First-principles data

r²SCAN run on trigonal Ga3Ni2 in No. 164, under biaxial strain of +2% in the (0001) plane, other dimensions fixed (remark: doubtful) finished: strain energy = 10.76 meV/atom
PET-OMat-S (machine-learned potential) run on zinc-blende SiGe, -0.8% (001) biaxial strain finished: strain energy = 1.371 meV/atom, average in-plane stress (tensile positive) = -1.199 GPa
r²SCAN run on cubic Mg2Si, -1.5% (001) biaxial strain finished: strain energy = 4.415 meV/atom, average in-plane stress (tensile positive) = -2.285 GPa
PET-OMAD-S (machine-learned potential) run on rhombohedral perovskite NbKO3, under uniaxial strain of +0.5% in the [0001] direction finished: strain energy = 0.202 meV/atom, longitudinal stress in uniaxial tension (+) or compression (−) = 0.985 GPa
MACE-MPA-0 (machine-learned potential) run on trigonal AlInP2 in No. 156, -1.6% (0001) biaxial strain finished: strain energy = 6.658 meV/atom, average in-plane stress (tensile positive) = -2.879 GPa
PET-OMat-S (machine-learned potential) run on GeSe, isolated sheet, +3% in-plane biaxial strain finished: strain energy = 10.50 meV/atom, mean in-plane 2D stress (positive = tensile) = 1.188 N/m
GGA-PBE run on zinc-blende ZnSe, under biaxial strain of +2% in the (001) plane, other dimensions fixed finished: strain energy = 6.609 meV/atom, average in-plane stress (tensile positive) = 2.292 GPa
WC run on rhombohedral TiSiC2 in No. 160, -1% (0001) biaxial strain finished: strain energy = 3.133 meV/atom, average in-plane stress (tensile positive) = -4.213 GPa
PET-OMAD-S (machine-learned potential) run on Ta4WTi2C7 in Cm, -1.6% biaxial strain in the (001) plane finished: strain energy = 8.723 meV/atom, average in-plane stress (tensile positive) = -8.437 GPa
PET-OMat-S (machine-learned potential) run on Sb2S3, isolated sheet, -0.5% in-plane biaxial strain finished: strain energy = 0.342 meV/atom, mean in-plane 2D stress (positive = tensile) = -0.415 N/m
PET-OMAD-S (machine-learned potential) run on B3 AlP, -0.8% (110) biaxial strain finished: strain energy = 1.330 meV/atom, average in-plane stress (tensile positive) = -1.313 GPa
GGA-PBEsol run on monoclinic Ga3InPAs3 in No. 6, under uniaxial strain of -2.25% in the [010] direction finished: strain energy = 4.079 meV/atom, longitudinal stress in uniaxial tension (+) or compression (−) = -2.449 GPa
GGA-PBEsol run on hexagonal La2O3 in P-3m1, -3.6% uniaxial strain along [0001], other dimensions held finished: strain energy = 9.045 meV/atom, longitudinal stress in uniaxial tension (+) or compression (−) = -5.033 GPa
EAM (force field) run on hcp Mg in No. 194, under biaxial strain of +4.5% in the (10-10) plane, other dimensions fixed finished: strain energy = 24.30 meV/atom, average in-plane stress (tensile positive) = 3.280 GPa
PBEsol+D3 run on wurtzite GaN in No. 186, -2.25% (0001) biaxial strain finished: strain energy = 17.46 meV/atom, average in-plane stress (tensile positive) = -10.53 GPa
CHGNet 0.3.0 (machine-learned potential) run on B2 YMg in No. 221, under uniaxial strain of +1.6% in the [110] direction finished: strain energy = 0.554 meV/atom, longitudinal stress in uniaxial tension (+) or compression (−) = 0.425 GPa
GFN1-xTB (tight binding) run on Co3NiSi4 in R3, -1.5% uniaxial strain along [1-100] finished: strain energy = 1.292 meV/atom, longitudinal stress in uniaxial tension (+) or compression (−) = -2.341 GPa
PET-OMAD-S+D3(BJ) (machine-learned potential) run on moissanite-6H (SiC), +2.4% (11-20) biaxial strain finished: strain energy = 18.93 meV/atom, average in-plane stress (tensile positive) = 12.04 GPa
rigid-ion Morse (force field) run on alpha-AlLiO2 in No. 166, +0.8% (11-20) biaxial strain finished: strain energy = 1.149 meV/atom, average in-plane stress (tensile positive) = 2.855 GPa
PET-OMat-S (machine-learned potential) run on tetragonal Al2AsSb in No. 115, under biaxial strain of +1.5% in the (001) plane, other dimensions fixed finished: strain energy = 4.712 meV/atom, average in-plane stress (tensile positive) = 1.813 GPa
Stillinger-Weber (force field) run on cubic CdS in No. 216, -1.2% (001) biaxial strain finished: strain energy = 2.734 meV/atom, average in-plane stress (tensile positive) = -1.494 GPa
DFT-LDA run on tetragonal Al2PAs in No. 115, under biaxial strain of +4.5% in the (001) plane, other dimensions fixed finished: strain energy = 44.75 meV/atom, average in-plane stress (tensile positive) = 6.881 GPa
GGA-PBE run on monoclinic GaIn2As3 in No. 9, +1.5% [001]/[010] shear strain finished: strain energy = 0.534 meV/atom, shearing stress = 0.444 GPa
PBE+D3(BJ) run on GaAl2PAs2 in I-4m2, +1% biaxial strain in the (001) plane finished: strain energy = 1.535 meV/atom, average in-plane stress (tensile positive) = 1.123 GPa